Task: estimate the PBEsol result for NbMoHfC (space group P-6m2, #187).
Answer: cell volume V (Z = 2) 121.3 Å³ and volume per atom 15.16 Å³

Q: What does r2SCAN+rVV10 give for Cs2LiAcCl6 (space group Fm-3m, #225)?
A: The conventional cell volume is 1248 Å³ and the number of formula units Z is 4.

Task: estimate the PBE result for ordered Zr0.75Ti0.25O2 (space group I-42m, #121).
Answer: volume of the conventional unit cell 271.5 Å³ and number of atoms in the cell 24

Q: What does PBEsol give for Sc2YGa2N5 (space group R3m)?
A: The unit cell volume (hexagonal axes) is 332.3 Å³, the number of formula units Z is 3 and the volume per atom is 11.08 Å³.

Task: estimate the LDA result for TlVC2 (space group R3m, #160).
Answer: unit cell volume (hexagonal axes, 12 atoms) 168.5 Å³ and volume per atom 14.04 Å³

Q: What does PBEsol give for BaZnAlGa2 (space group Imm2, #44)?
A: The unit-cell volume (10 atoms) is 214.6 Å³.

Task: estimate the PBE result for Li6Fe2Zn5 (space group I-43m, #217).
Answer: volume of the conventional unit cell (Z = 4) 759.7 Å³

Q: What does PBEsol give for Nb3In (space group P6_3/mmc, #194)?
A: The unit cell volume (8 atoms) is 147.1 Å³.

Q: What does LDA give for CaMgTl2Cl6 (space group R-3)?
A: The unit cell volume (hexagonal axes, 30 atoms) is 743.9 Å³.

Q: What does revPBE give for cubic AlP?
A: The unit cell volume is 169.9 Å³, the number of formula units Z is 4 and the volume per atom is 21.24 Å³.

Q: What does rigid-ion Morse (force field) give for TiSi2O6 (space group Cc, #9) (remark: doubtful: it relaxed to a cell whose proportions differ from the given one's by over 8%)?
A: The cell volume V (Z = 4) is 487.9 Å³.

Q: What does r2SCAN give for Zn3Al6SiP4Se8 (space group P2, #3)?
A: The unit cell volume is 494.6 Å³ and the number of formula units Z is 1.

Q: What does r2SCAN give for Na2Cr2HfS6 (space group C2/m, #12)?
A: The volume of the unit cell (22 atoms) is 440.7 Å³.

Task: estimate the HSE06+D3 result for SeTe2 (space group P1, #1).
Answer: unit cell volume 194.9 Å³ and number of formula units Z 2

Q: What does r2SCAN give for LaNiZn (space group Pnma)?
A: The unit-cell volume is 233.4 Å³, the number of atoms in the cell is 12 and the volume per atom is 19.45 Å³.

Q: What does LDA give for MgCdS2 (space group R3m)?
A: The unit cell volume (hexagonal axes) is 275.7 Å³, the number of formula units Z is 3 and the volume per atom is 22.97 Å³.

Q: What does HISS give for Ni2ZnPb4 (space group C2/m)?
A: The unit-cell volume is 301.4 Å³ and the number of atoms in the cell is 14.

Q: What does SOGGA11-X give for β-NaS?
A: The unit cell volume is 180.2 Å³, the number of atoms in the cell is 8 and the volume per atom is 22.52 Å³.

Q: What does r2SCAN give for Ti4Ta4CrMo (space group P-1, #2)?
A: The cell volume V (10 atoms) is 166.6 Å³ and the volume per atom is 16.66 Å³.

Task: estimate the PBEsol result for Mn5Ni (space group Amm2, #38).
Answer: volume of the conventional unit cell 124.4 Å³, number of formula units Z 2 and volume per atom 10.36 Å³

Q: What does HSE06 give for hexagonal La2O3?
A: The volume of the conventional unit cell is 81.70 Å³ and the number of formula units Z is 1.

Q: What does SevenNet-l3i5 (machine-learned potential) give for Ni2Pd2Pt2Si3 (space group Amm2, #38) (remark: doubtful: it relaxed to a cell whose proportions differ from the given one's by over 8%)?
A: The unit cell volume is 249.7 Å³ and the number of atoms in the cell is 18.

Q: What does PET-OMat-S (machine-learned potential) give for NiSe2 (space group Pa-3, #205)?
A: The cell volume (Z = 4) is 210.2 Å³.

Task: estimate the r2SCAN+rVV10 result for Tl3Pb2NpS6 (space group C2/m).
Answer: volume of the unit cell 649.4 Å³ and number of atoms in the cell 24

Q: What does PBEsol give for Hf4NbC5 (space group I4/m)?
A: The unit cell volume is 238.9 Å³, the number of formula units Z is 2 and the volume per atom is 11.94 Å³.

Task: estimate the GFN1-xTB (tight binding) result for Ge8SnSi (space group Cm).
Answer: cell volume V 494.9 Å³ and number of formula units Z 2

Task: estimate the MACE-MPA-0 (machine-learned potential) result for Mn4GaAlC2 (space group P-6m2, #187).
Answer: unit cell volume 87.30 Å³ and number of atoms in the cell 8

Q: What does PBE give for Sm2CoGa8 (space group P4/mmm, #123)?
A: The unit-cell volume (Z = 1) is 207.2 Å³.

Q: What does PW91 give for SiGe (space group P63/mmc)?
A: The volume of the conventional unit cell is 74.33 Å³ and the number of formula units Z is 2.

Q: What does r2SCAN give for Rb3PtH5 (space group P4/mbm, #127)?
A: The unit cell volume (18 atoms) is 355.9 Å³.

Task: estimate the LDA result for Al2SSeTe (space group Cm, #8).
Answer: cell volume (Z = 2) 250.8 Å³

Q: What does PBE give for In3Ga2Te3Se2 (space group C2/m, #12)?
A: The unit-cell volume is 544.1 Å³, the number of formula units Z is 2 and the volume per atom is 27.21 Å³.